{"compound": "Al3CuFe2", "space_group": "P4/mmm, #123", "method": "GGA-PBEsol", "net moment per formula unit [μB]": 0.30}
{"compound": "Bi2Ca3Pd", "space_group": "Pnma, #62", "method": "r²SCAN", "net moment per formula unit [μB]": 0.00}